Calculated properties

| Compound | Space group | Case | Functional | Remark | Surface energy per unit area [J m⁻²] | experimental value |
|---|---|---|---|---|---|---|
| AsGa₃In₂Sb₄ | R3m, No. 160 | (112̄0) slab, 4.4-Å-thick slab | PET-MAD-S 1.6 (machine-learned potential) | - | 0.44 | - |
| CoGe₃Pd₅ | Amm2, No. 38 | (102) slab | r²SCAN | - | 1.24 | - |
| F₇Mn₂Mo | C2, No. 5 | (110) slab | r2SCAN+U | may be polar | 0.66 | - |
| BaP₂Sn₂ | P4₂mc, No. 105 | (100) slab | r²SCAN | perhaps lowered by a distortion | 0.83 | - |
| Cu2WO5 | C2/m | (40-1) surface, ending in O (out of 5 O) over CuW0.5 (out of Cu4W2), 1.5 O (out of 5 O), 3.5 O (out of 5 O), Cu3W1.5 (out of Cu4W2), 4 O (out of 5 O) and 5 O | r²SCAN | - | 0.62 | - |
| Cl₃K₂Tl | Immm, No. 71 | (001) slab, 20.0-Å-thick slab | rVV10+SOC | - | 0.37 | - |
| Ca2Ag | P-62m | (10-10) surface, 21.2 Å film | r²SCAN | - | 0.57 | - |
| CaO | P6₃/mmc, No. 194 | (101̄0) slab | r²SCAN | - | 1.07 | CaO (Fm-3m): mean surface energy = 1.31 J/m² (298 K, surface enthalpy) |
| B20 ReSi | - | (321) slab | GGA-PBEsol | - | 2.82 | - |
| Bi₃O₃₆Ta₁₂Y | Cm, No. 8 | (110) slab | r²SCAN | - | 1.17 | - |
| Co₅Ge | P4/mmm, No. 123 | (112) slab | r²SCAN | - | 1.91 | - |
| beta-I₂P₄S₃ | - | (011) slab | r2SCAN+rVV10 | - | 0.17 | - |
| AsHf₂PdRhSn | R3m, No. 160 | (101̄1) slab | r²SCAN | may be polar | 1.80 | - |
| C₂Hf₃Si | P6₃/mmc, No. 194 | (202̄1) slab | r²SCAN | - | 2.21 | - |
| RuY₂ | Pnma, No. 62 | (102) slab | r²SCAN | - | 1.05 | - |
| K₄P₂S₆·4H₂O | P2₁/c, No. 14 | (001) slab, terminated by 2 H, with SO and S beneath | r²SCAN | - | 0.27 | - |
| Au₃CuIn | P2₁/c, No. 14 | (001) slab, 12.5-Å-thick slab | PET-MAD-S 1.6 (machine-learned potential) | - | 0.87 | - |
| B₃CV₃ | Cmcm, No. 63 | (001) slab, 5.9-Å-thick slab | GGA-PBEsol | - | 3.87 | - |
| CaLaO4 | Cm | (010) surface, 8.0 Å film | GGA-PBEsol | - | 0.77 | - |
| Cl₂Rb | I4/mmm, No. 139 | (100) slab, 9.0-Å-thick slab | r2SCAN+SOC | doubtful: it includes the strain energy of another functional's geometry | 0.25 | - |
| Cu₅NaS₃ | P6₃22, No. 182 | (112̄0) slab | r2SCAN+rVV10 | - | 0.70 | - |
| AsCa₂Cu₂P | P6̄m2, No. 187 | (112̄0) slab, 4.1-Å-thick slab | HSE | doubtful: it includes the strain energy of another functional's geometry | 0.99 | - |
| AgHfRbSe₃ | Cmcm, No. 63 | (131) slab | r²SCAN | - | 0.33 | - |
| Ag₈Al₄La | I4/mmm, No. 139 | (111) slab | r²SCAN | - | 1.11 | - |
| Cl₂Cs₂F₂Ge | Pnma, No. 62 | (010) slab | r2SCAN+rVV10 | - | 0.16 | - |
| Co₂InNd₂ | P4/mbm, No. 127 | (221) slab | r²SCAN | - | 1.09 | - |
| Bi₂O₆W | C2/m, No. 12 | (010) slab, Bi2O6W-terminated, with Bi2O6W beneath | r²SCAN | - | 0.60 | - |
| AlCCo₂Y | Cmcm, No. 63 | (100) slab, 5.7-Å-thick slab | HSE | doubtful: it includes the strain energy of another functional's geometry | 2.26 | - |
| Co₃Mn₂Si | P6₃/mmc, No. 194 | (112̄1) slab | r²SCAN | - | 2.23 | - |
| Co₆Ga₃GeMn₆ | R3̄m, No. 166 | (011̄8) slab | r²SCAN | - | 1.97 | - |
| BaIn2Te4 | Cccm | (023) surface | r²SCAN | - | 0.29 | - |
| AuC₂Cr₄Ga | P6̄m2, No. 187 | (112̄0) slab, 5.7-Å-thick slab | r²SCAN | doubtful | 1.60 | - |